{"formula": "Pt2GaSn", "sg": "P21/m", "case": "(100) surface, ending in 2 Pt over Sn", "xc": "r2SCAN", "shift of the outer Pt atoms toward the vacuum, relative to the slab midplane [Å]": -0.17}
{"formula": "Au5Sb", "sg": "Cmmm", "xc": "r2SCAN", "interband ε2 at 3 eV": 9.0, "interband ε2 at 5 eV": 6.0}
{"formula": "HfPdAgIn", "sg": "F-43m", "xc": "PET-OMAD-S (machine-learned potential)", "remark": "without LO-TO splitting", "highest Γ-point phonon frequency [cm^-1]": 148}
{"formula": "Ba2LaGeSe5", "sg": "Cmc21", "xc": "r²SCAN+rVV10", "G [GPa]": 19.8, "Young's modulus E [GPa]": 50.6, "Poisson ratio (ν)": 0.28, "crystal density [g/cm^3]": 5.30, "incompressibility K [GPa]": 35.6, "universal anisotropic index": 0.97}
{"formula": "Co3NiAlSi3", "sg": "R3", "case": "(11-20) surface, no spin", "xc": "r2SCAN", "specific surface energy [J/m^2]": 2.31}
{"formula": "Li2Ga", "sg": "Cmcm", "case": "+1% uniaxial strain along [010]", "xc": "r2SCAN", "frequency of the lowest Γ-point optical mode (negative values denote imaginary frequencies) [cm^-1]": 74.28}
{"formula": "BaSbP", "sg": "P21/m", "xc": "r²SCAN+rVV10", "calculated band gap in the presence of spin-orbit coupling [eV]": 0.00}
{"formula": "KMo3S3", "sg": "P63/m", "xc": "r2SCAN", "T_lum (film thickness 10 nm) [%]": 47, "width of the hyperbolic region [eV]": 0.49, "interband ε2 averaged over 800–2500 nm": 0.15}
{"formula": "Ca2AlTiO5", "sg": "Cc", "xc": "r²SCAN+U", "3p orbital population per Al atom (occupied states)": 0.7, "barycentre of the filled part of the Al 3p band referenced to the valence band edge Ev [eV]": -6.22, "3d orbital population per Ti atom (occupied states)": 2.2, "barycentre of the filled part of the Ti 3d band referenced to the valence band edge Ev [eV]": -3.47, "2p orbital population per O atom (occupied states)": 5.2, "barycentre of the filled part of the O 2p band referenced to the valence band edge Ev [eV]": -4.97}
{"formula": "Cu2GeS2Se", "sg": "Imm2", "case": "+0.5% biaxial strain in the (001) plane", "xc": "PBEsol", "frequency of the lowest Γ-point optical mode (negative values denote imaginary frequencies) [cm^-1]": 67.37}
{"formula": "CaAu2SnSe4", "sg": "I222", "case": "electron transport", "xc": "HSE06 with spin–orbit coupling", "peak τ-scaled power factor σS²/τ at 300 K under the constraint abs(S) ≥ 100 μV K⁻¹ [×10¹⁰ W/(m K² s)]": 3.3, "peak τ-scaled power factor σS²/τ at 600 K under the constraint abs(S) ≥ 100 μV K⁻¹ [×10¹⁰ W/(m K² s)]": 12}
{"formula": "MgIn2ZrN4", "sg": "Pmm2", "xc": "LDA", "harmonic mean of the directional hole effective masses [m_e]": 0.705}
{"formula": "Ba3Cr2S6", "sg": "R-3c", "xc": "r2SCAN", "shortest Cr–S bond length [Å]": 2.44, "shortest Ba–S bond length [Å]": 3.18}
{"formula": "Sr3Ag4In4", "sg": "Immm", "xc": "r2SCAN", "shortest Ag–In bond length [Å]": 2.76, "shortest Sr–Ag bond length [Å]": 3.43}
{"formula": "Li2MnH4(001) slab", "sg": "Cmmm", "xc": "r2SCAN", "specific surface energy [J/m^2]": 0.63}
{"formula": "Zr8MoSn2", "sg": "Immm", "xc": "r2SCAN", "4d orbital population per Zr atom (occupied states)": 3.1, "mean energy of the filled zirconium 4d states measured from the Fermi level [eV]": -1.47, "4d orbital population per Mo atom (occupied states)": 5.4, "mean energy of the filled molybdenum 4d states measured from the Fermi level [eV]": -1.84, "5s orbital population per Sn atom (occupied states)": 1.3, "mean energy of the filled tin 5s states measured from the Fermi level [eV]": -8.05}
{"formula": "HfSiO4", "sg": "I41/amd", "case": "P on Si's site next to a vacancy of O", "xc": "PBE0", "pair binding energy (energy cost of separating the pair) for (P(Si)–Va(O))[+3] from P(Si)[+1] + Va(O)[+2] [eV]": -0.89, "pair binding energy (energy cost of separating the pair) for (P(Si)–Va(O))[+1] from P(Si)[+1] + Va(O)[0] [eV]": 1.09, "pair binding energy (energy cost of separating the pair) for (P(Si)–Va(O))[-1] from P(Si)[-1] + Va(O)[0] [eV]": 1.05, "pair binding energy (energy cost of separating the pair) for (P(Si)–Va(O))[-3] from P(Si)[-1] + Va(O)[-2] [eV]": 1.98}
{"formula": "Ti2AuGa", "sg": "P4/mmm", "xc": "r2SCAN", "magnetic moment at the Ti site [Bohr magnetons]": 0.78, "magnetic moment at the Au site [Bohr magnetons]": 0.05}
{"formula": "Cs5AgO2Te", "sg": "P4/mmm", "xc": "MACE-MPA-0 (machine-learned potential)", "second-order elastic constant C44 [GPa]": 5.58, "Poisson's ratio (Hill)": 0.316, "polycrystalline longitudinal sound velocity [km s⁻¹]": 2.601, "aggregate shear-wave velocity VS [km s⁻¹]": 1.349, "Debye temperature derived from elastic moduli [K]": 131.3}
{"formula": "La2NiPtP2", "sg": "P-6m2", "xc": "r2SCAN", "magnitude of CQ(Ni) [MHz]": 31.4, "highest Ni NQR frequency [MHz]": 15.7}
{"formula": "Nb2Si2O8(SO4)", "sg": "Cc", "xc": "r²SCAN shifted to the HSE06 gap", "long-wavelength index of refraction": 1.77, "high-frequency relative permittivity": 3.13, "optical constant n at 589 nm": 1.81, "static electronic birefringence": 0.041, "589 nm birefringence": 0.047, "constringence": 28}
{"formula": "VFeIrPt", "sg": "Pmmm", "xc": "r2SCAN", "net magnetization [T]": 0.37, "DOS spin polarization at EF [%]": -75}
{"formula": "Ca3Co2Cu2As4", "sg": "P-3m1", "xc": "r2SCAN", "net magnetic moment μ [μB per atom]": 0.00}
{"formula": "BeGaSiN3", "sg": "C222", "xc": "HSE06", "calculated direct band gap [eV]": 4.73}